DFT results

Crystal; Symmetry; System; Theory; Remark; Result
bilayer with SnSe2 on top of HfS2; -; -; r²SCAN+rVV10 with HSE06 band edges; this method failed a lab check: barrier for holes; hole barrier from the lower sheet into the upper -0.358 eV
dinickel germanide; Pnma, no. 62; T/K = 600; DFT (r2SCAN); "metallic, and in good metals electrons carry most of the heat; by r2SCAN, their part is 33 W/(m K) at 300 K; the lattice part leaves out scattering by electrons, so may be too high"; "lattice thermal conductivity (a) 1.2 W/(m K); lattice thermal conductivity (b) 1.6 W/(m K); lattice thermal conductivity (c) 1.5 W/(m K)"